Simulation summary

Crystal; Space group; Theory; Volume [Å³ per atom]
orthorhombic Ag₂AuTe₃; Immm, No. 71; DFT (r2SCAN); 24.6